r²SCAN+rVV10 predicts that body-centered cubic Mo(110)/cubic ErAuSn(110) has a smallest cross-interface atomic separation of 2.74 Å and an interfacial dipole of 0.70 eV.
r²SCAN+rVV10 predicts that cubic V3Sn(111)/cubic CeO2(111) has a smallest cross-interface atomic separation of 1.81 Å and an interfacial dipole of -0.52 eV.
r²SCAN+rVV10 gives Pm-3m ScPt(110) on Pmc21 AlGaN2(010) [wurtzite (10-10)] a smallest cross-interface atomic separation of 2.10 Å and an interfacial dipole of -0.733 eV.
r²SCAN+rVV10 predicts that Pm-3m CuAu3(100) on R3m InSe(0001) has a smallest cross-interface atomic separation of 2.55 Å and an interfacial dipole of 0.54 eV.
r²SCAN+rVV10 gives Pnma Ni3B(011) on Pca21 ZrO2(100) a smallest cross-interface atomic separation of 1.90 Å and an interfacial dipole of 0.25 eV.
r²SCAN+rVV10 predicts that P63/mmc Cr2AlC(0001) on Pnma BiF3(100) has a smallest cross-interface atomic separation of 1.68 Å and an interfacial dipole of -0.71 eV.
r²SCAN+rVV10 predicts that P63/mmc Cr2AlC(0001) on P4/mbm KAlF4(001) has a smallest cross-interface atomic separation of 3.66 Å and an interfacial dipole of 0.50 eV.
r²SCAN+rVV10 gives cubic Cu3TaS4(110)/orthorhombic Sb2Se3(101) a smallest cross-interface atomic separation of 2.27 Å.
r²SCAN+rVV10 gives Pm-3n V3Sn(100) on Fm-3m RbI(100) a smallest cross-interface atomic separation of 2.82 Å and an interfacial dipole of 1.22 eV.
r²SCAN+rVV10 predicts that I4mm Pb2ZrTiO6(100) [perovskite (110)] on Pnma YScO3(001) has a smallest cross-interface atomic separation of 1.94 Å.
r²SCAN+rVV10 predicts that Fm-3m Ag(111) on P21/c BaO2H2(10-1), fit 2 has a smallest cross-interface atomic separation of 2.32 Å and an interfacial dipole of 1.75 eV.
r²SCAN+rVV10 gives Fd-3m ZnGa2O4(100) on Fm-3m GeTe(100) a smallest cross-interface atomic separation of 1.89 Å and an interfacial dipole of 0.811 eV.
r²SCAN+rVV10 gives I4/mmm MoSi2(001) on Pm-3m KZnF3(100) a smallest cross-interface atomic separation of 1.68 Å and an interfacial dipole of 0.119 eV.
r²SCAN+rVV10 predicts that cubic NiAl(110)/rhombohedral GeTe(11-20) has a smallest cross-interface atomic separation of 2.35 Å and an interfacial dipole of 0.283 eV.
r²SCAN+rVV10 predicts that Fm-3m Co2MnSi(211) on P4/nmm LaCuOS(101) has a smallest cross-interface atomic separation of 1.74 Å and an interfacial dipole of 0.284 eV.
r²SCAN+rVV10 predicts that B2 PrCd(110)/cubic NaCl(110), lattice match 3 has a smallest cross-interface atomic separation of 3.02 Å and an interfacial dipole of 1.51 eV.